| Crystal | Space group | Functional | Result |
|---|---|---|---|
| MgGaAlO4 | P4122 | HSE | calculated VBM–CBM gap 5.60 eV |
| cubic Ni2VZn | Fm-3m | r²SCAN | average volume per atom 11.7 Å3/atom |
| tetragonal Ga2Ti5V | P-4m2 | r2SCAN + SOC | magneto-crystalline anisotropy energy density K_MCA -0.061 MJ/m³; MCA energy -0.048 meV per magnetic atom |
| Ta2Fe5SiB2 | P4/mbm | r²SCAN | nearest-neighbour bond length d(Fe–B) 2.05 Å; nearest-neighbour bond length d(Fe–Si) 2.40 Å; nearest-neighbour bond length d(Ta–B) 2.44 Å |